{"formula": "In5Ni2Y", "sg": "Immm", "xc": "r²SCAN", "energy above the convex hull [meV/atom]": 103, "cohesive energy [eV per atom]": 3.45, "DOS at the Fermi level [per eV per atom]": 0.35, "bare Sommerfeld coefficient [mJ/(mol K²)]": 6.64, "density ρ [g/cm^3]": 7.82}
{"formula": "Y3Ni8Ir", "sg": "R-3m", "xc": "r²SCAN", "energy above the convex hull [meV/atom]": 0.0, "cohesive energy [eV per atom]": 5.15, "DOS at the Fermi level [per eV per atom]": 0.75, "bare Sommerfeld coefficient [mJ/(mol K²)]": 21.2, "density ρ [g/cm^3]": 8.86, "DFT+SOC formation energy [eV per atom]": -0.422}
{"formula": "TiIr3B4", "sg": "P63/m", "xc": "r²SCAN", "energy above the convex hull [meV/atom]": 76, "cohesive energy [eV per atom]": 6.85, "DOS at the Fermi level [per eV per atom]": 0.41, "bare Sommerfeld coefficient [mJ/(mol K²)]": 7.76, "density ρ [g/cm^3]": 13.21, "DFT+SOC formation energy [eV per atom]": -0.487}
{"formula": "Ca3Mg2Ag3", "sg": "P63/mcm", "xc": "r²SCAN", "energy above the convex hull [meV/atom]": 27, "cohesive energy [eV per atom]": 2.54, "DOS at the Fermi level [per eV per atom]": 0.57, "bare Sommerfeld coefficient [mJ/(mol K²)]": 10.64, "density ρ [g/cm^3]": 4.08}
{"formula": "ZnMgSr", "sg": "P-62m", "xc": "r²SCAN", "energy above the convex hull [meV/atom]": 23, "cohesive energy [eV per atom]": 1.81, "DOS at the Fermi level [per eV per atom]": 0.68, "bare Sommerfeld coefficient [mJ/(mol K²)]": 4.80, "density ρ [g/cm^3]": 3.53}
{"formula": "In2La6Ge", "sg": "P-62m", "xc": "r²SCAN", "energy above the convex hull [meV/atom]": 11, "cohesive energy [eV per atom]": 4.16, "DOS at the Fermi level [per eV per atom]": 0.73, "bare Sommerfeld coefficient [mJ/(mol K²)]": 15.39, "density ρ [g/cm^3]": 6.29}
{"formula": "In5PdLa", "sg": "P4/mmm", "xc": "r²SCAN", "energy above the convex hull [meV/atom]": 0.0, "cohesive energy [eV per atom]": 3.43, "DOS at the Fermi level [per eV per atom]": 0.41, "bare Sommerfeld coefficient [mJ/(mol K²)]": 6.86, "density ρ [g/cm^3]": 7.87}
{"formula": "RhNiLaGe2", "sg": "P4/nmm", "xc": "r²SCAN", "energy above the convex hull [meV/atom]": 0.0, "cohesive energy [eV per atom]": 5.22, "DOS at the Fermi level [per eV per atom]": 0.38, "bare Sommerfeld coefficient [mJ/(mol K²)]": 4.45, "density ρ [g/cm^3]": 8.38}
{"formula": "YFe6Al6", "sg": "Immm", "xc": "r²SCAN", "energy above the convex hull [meV/atom]": 0.0, "cohesive energy [eV per atom]": 4.46, "DOS at the Fermi level [per eV per atom]": 0.45, "bare Sommerfeld coefficient [mJ/(mol K²)]": 13.8, "density ρ [g/cm^3]": 5.27}
{"formula": "Ga2CuLa8", "sg": "C2/m", "xc": "r²SCAN", "energy above the convex hull [meV/atom]": 18, "cohesive energy [eV per atom]": 4.02, "DOS at the Fermi level [per eV per atom]": 0.87, "bare Sommerfeld coefficient [mJ/(mol K²)]": 22.7, "density ρ [g/cm^3]": 6.55}
{"formula": "IrNb2Zr", "sg": "F-43m", "xc": "r²SCAN", "energy above the convex hull [meV/atom]": 108, "cohesive energy [eV per atom]": 6.84, "DOS at the Fermi level [per eV per atom]": 0.68, "bare Sommerfeld coefficient [mJ/(mol K²)]": 6.44, "density ρ [g/cm^3]": 11.13, "DFT+SOC formation energy [eV per atom]": -0.429}
{"formula": "ReTm2B6", "sg": "Pbam", "xc": "r²SCAN", "remark": "4f levels left out", "energy above the convex hull [meV/atom]": 0.0, "DOS at the Fermi level [per eV per atom]": 0.19, "bare Sommerfeld coefficient [mJ/(mol K²)]": 3.96, "density ρ [g/cm^3]": 10.38, "DFT+SOC formation energy [eV per atom]": -0.747}
{"formula": "IrLa4Ge2", "sg": "C2/m", "xc": "r²SCAN", "energy above the convex hull [meV/atom]": 66, "cohesive energy [eV per atom]": 5.21, "DOS at the Fermi level [per eV per atom]": 0.85, "bare Sommerfeld coefficient [mJ/(mol K²)]": 14.00, "density ρ [g/cm^3]": 7.52, "DFT+SOC formation energy [eV per atom]": -0.829}
{"formula": "IrCa3C4", "sg": "C2/m", "xc": "r²SCAN", "energy above the convex hull [meV/atom]": 32, "cohesive energy [eV per atom]": 5.77, "DOS at the Fermi level [per eV per atom]": 0.24, "bare Sommerfeld coefficient [mJ/(mol K²)]": 4.56, "density ρ [g/cm^3]": 4.64, "DFT+SOC formation energy [eV per atom]": -0.281}
{"formula": "Pd5Sr6", "sg": "Immm", "xc": "r²SCAN", "energy above the convex hull [meV/atom]": 64, "cohesive energy [eV per atom]": 3.35, "DOS at the Fermi level [per eV per atom]": 0.30, "bare Sommerfeld coefficient [mJ/(mol K²)]": 7.8, "density ρ [g/cm^3]": 5.71}
{"formula": "Sn2NiY", "sg": "Cmcm", "xc": "r²SCAN", "energy above the convex hull [meV/atom]": 60, "cohesive energy [eV per atom]": 4.36, "DOS at the Fermi level [per eV per atom]": 0.41, "bare Sommerfeld coefficient [mJ/(mol K²)]": 3.84, "density ρ [g/cm^3]": 7.31, "DFT+SOC formation energy [eV per atom]": -0.540}
{"formula": "NbO-type MoN", "lab value": "MoN (hexagonal): density 9.2 g/cm³ (298 K)", "xc": "r²SCAN", "energy above the convex hull [meV/atom]": 102, "cohesive energy [eV per atom]": 5.65, "DOS at the Fermi level [per eV per atom]": 0.38, "bare Sommerfeld coefficient [mJ/(mol K²)]": 1.82, "density ρ [g/cm^3]": 7.98}
{"formula": "Sn3Pt12Ta", "sg": "P4/mmm", "xc": "r²SCAN", "energy above the convex hull [meV/atom]": 9, "cohesive energy [eV per atom]": 5.85, "DOS at the Fermi level [per eV per atom]": 0.20, "bare Sommerfeld coefficient [mJ/(mol K²)]": 7.5, "density ρ [g/cm^3]": 18.46, "DFT+SOC formation energy [eV per atom]": -0.445}
{"formula": "Ti3MnS6", "sg": "P-31c", "lab value": "Mn0.3333TiS2 (alloy): Sommerfeld coefficient 90 mJ/(mol K²)", "xc": "r²SCAN", "energy above the convex hull [meV/atom]": 0.0, "cohesive energy [eV per atom]": 5.01, "DOS at the Fermi level [per eV per atom]": 0.44, "bare Sommerfeld coefficient [mJ/(mol K²)]": 10.5, "density ρ [g/cm^3]": 3.54}
{"formula": "AuNiBa2", "sg": "Amm2", "xc": "r²SCAN", "energy above the convex hull [meV/atom]": 113, "cohesive energy [eV per atom]": 3.35, "DOS at the Fermi level [per eV per atom]": 0.68, "bare Sommerfeld coefficient [mJ/(mol K²)]": 6.40, "density ρ [g/cm^3]": 6.96, "DFT+SOC formation energy [eV per atom]": -0.315}
{"formula": "GaZn2Ti5", "sg": "I4/mmm", "xc": "r²SCAN", "energy above the convex hull [meV/atom]": 12, "cohesive energy [eV per atom]": 3.94, "DOS at the Fermi level [per eV per atom]": 0.64, "bare Sommerfeld coefficient [mJ/(mol K²)]": 12.08, "density ρ [g/cm^3]": 5.76}
{"formula": "ordered Hf0.25Zr0.75Sb", "sg": "R3", "xc": "r²SCAN", "energy above the convex hull [meV/atom]": 16, "cohesive energy [eV per atom]": 4.96, "DOS at the Fermi level [per eV per atom]": 0.42, "bare Sommerfeld coefficient [mJ/(mol K²)]": 1.96, "density ρ [g/cm^3]": 8.61, "DFT+SOC formation energy [eV per atom]": -0.757}
{"formula": "CsCl-type UAs", "lab value": "UAs (Fm-3m): cohesive energy 1046 kJ/mol, or 5.421 eV per atom (heats of formation), Sommerfeld coefficient 53 mJ/(mol K²) (uncertain, no data below 5 K, specific heat), formation enthalpy -234.3 kJ/mol, or -1.2142 eV/atom (298 K); UAs (face-centred cubic, Fm-3m): density 10.77 g/cm³", "xc": "r²SCAN", "energy above the convex hull [meV/atom]": 259, "cohesive energy [eV per atom]": 5.11, "DOS at the Fermi level [per eV per atom]": 0.22, "bare Sommerfeld coefficient [mJ/(mol K²)]": 1.02, "density ρ [g/cm^3]": 11.71, "DFT+SOC formation energy [eV per atom]": -0.940}
{"formula": "PdEuTeO6", "sg": "P312", "xc": "r²SCAN", "energy above the convex hull [meV/atom]": 0.0, "cohesive energy [eV per atom]": 4.41, "DOS at the Fermi level [per eV per atom]": 0.44, "bare Sommerfeld coefficient [mJ/(mol K²)]": 9.36, "density ρ [g/cm^3]": 6.58, "DFT+SOC formation energy [eV per atom]": -1.564}